Simulation summary

crystal; symmetry; system; method; remark; result
InAl3As4; P-43m; Mg on Al's site, in the growth that favours it most; r²SCAN with HSE06 band edges; -; "E_form at the VBM (q = 0) 1.12 eV; E_form at the VBM (q = -1) 1.25 eV"
Pb2B2O5; No. 1; Pb_i center, defect formation energy minimized over growth conditions; r²SCAN with HSE06 band edges; further charges may be stable; "E_form at the VBM (q = +2) -2.41 eV; E_form at the VBM (q = +1) -0.24 eV; E_form at the VBM (q = 0) 2.38 eV"
IrSbAs; No. 14; V_Sb center, defect formation energy minimized over growth conditions; r²SCAN with HSE06 band edges; further charges may be stable; "E_form at the VBM (q = 0) 3.09 eV; E_form at the VBM (q = -1) 3.72 eV; E_form at the VBM (q = -2) 4.68 eV"
Al3O3N; No. 166; V_Al center, under growth conditions most conducive to the defect, on the 3a site at (0, 0, 0); r²SCAN with HSE06 band edges; further charges may be stable; "E_form at the VBM (q = -2) 9.29 eV; E_form at the VBM (q = -3) 11.65 eV"
stannite Cu2ZnSiTe4; -; N_Te center, defect formation energy minimized over growth conditions; r²SCAN+rVV10 with HSE06 band edges; -; "E_form at the VBM (q = 0) 3.56 eV; E_form at the VBM (q = -1) 3.60 eV"
AuSbO3; No. 12; N_O center, chemical potentials from equilibrium with the compound's decomposition products, position 8j, (x, y, z) = (0.13, 0.19, 0.33); r²SCAN with HSE06 band edges; The perfect crystal gains by a distortion that a defect or a carrier set off in another calculation, so it is probably unstable at 0 K, and these numbers are for the undistorted form; "E_form at the VBM (q = 0) 4.08 eV; E_form at the VBM (q = -1) 4.25 eV"
Ba3Al2F12; No. 58; O_F center, Wyckoff 4f, x = 0, y = 0.5, z = 0.37, most favourable chemical potentials for this defect; r²SCAN with HSE06 band edges; -; "E_form at the VBM (q = +1) 1.21 eV; E_form at the VBM (q = 0) 1.66 eV; E_form at the VBM (q = -1) 4.80 eV"
Sr2ZnO3; No. 62; Li_Sr center, 4c site at fractional coordinates (0.22, 0.25, 0.95), growth optimized for forming this defect; r²SCAN with HSE06 band edges; further charges may be stable; "E_form at the VBM (q = +1) 2.27 eV; E_form at the VBM (q = 0) 1.61 eV; E_form at the VBM (q = -1) 2.55 eV"
BaAgTeF; No. 129; vanadium on the Ag site, defect formation energy minimized over growth conditions; r²SCAN+rVV10 with HSE06 band edges; -; "E_form at the VBM (q = +2) 0.06 eV; E_form at the VBM (q = +1) 0.17 eV; E_form at the VBM (q = 0) 1.57 eV; E_form at the VBM (q = -1) 3.62 eV; E_form at the VBM (q = -2) 6.37 eV; E_form at the VBM (q = -3) 9.31 eV"
SrTeSe2; No. 6; V_Se center, 2c site at fractional coordinates (-0.01, 0.25, 0.65), growth optimized for forming this defect; r²SCAN+rVV10 with HSE06 band edges; further charges may be stable; "E_form at the VBM (q = +2) 1.05 eV; E_form at the VBM (q = 0) 1.14 eV; E_form at the VBM (q = -2) 2.41 eV"
Cd2OSe; No. 122; V_Se center, defect formation energy minimized over growth conditions; r²SCAN with HSE06 band edges; further charges may be stable; "E_form at the VBM (q = +2) -1.51 eV; E_form at the VBM (q = +1) -0.71 eV; E_form at the VBM (q = 0) 0.12 eV"
Zn2Ge2AsP3; No. 5; V_Ge center, defect formation energy minimized over growth conditions; r²SCAN with HSE06 band edges; -; E_form at the VBM (q = -4) 7.88 eV
BeZnGe2As4; No. 82; H_i center, defect formation energy minimized over growth conditions; r²SCAN with HSE06 band edges; -; "E_form at the VBM (q = +1) 1.35 eV; E_form at the VBM (q = -1) 3.03 eV"
Sn3GeO8; Immm; O vacancy, site 8m at 0.27 0 0.19, in the growth that favours it most; r²SCAN with HSE06 band edges; -; E_form at the VBM (q = +2) -3.20 eV
RbGaCr2O8; No. 12; Ba_Rb center, at the chemical potentials of the host's decomposition phases; r²SCAN with HSE06 band edges; further charges may be stable; "E_form at the VBM (q = +1) -1.61 eV; E_form at the VBM (q = 0) 0.96 eV"
Ca11Al14O32; No. 5; O_i center, defect formation energy minimized over growth conditions; r²SCAN with HSE06 band edges; -; "E_form at the VBM (q = +2) 1.71 eV; E_form at the VBM (q = 0) 1.47 eV; E_form at the VBM (q = -1) 4.06 eV; E_form at the VBM (q = -2) 7.31 eV"